{"compound": "RbC8", "space_group": "Fddd", "method": "LDA", "unit-cell volume (72 atoms) [Å³]": 915.1, "volume per atom [Å³]": 12.71}
{"compound": "RbBeBr2Cl", "space_group": "Cmc2_1", "method": "r2SCAN-L", "unit-cell volume (Z = 4) [Å³]": 579.4}
{"compound": "Sn7SSe5Te", "space_group": "R3m", "method": "PET-OMat-S (machine-learned potential)", "unit-cell volume (hexagonal axes, Z = 3) [Å³]": 1177}
{"compound": "Hf3Zn4Ge2", "space_group": "P-62m", "method": "r²SCAN", "unit-cell volume (9 atoms) [Å³]": 149.0}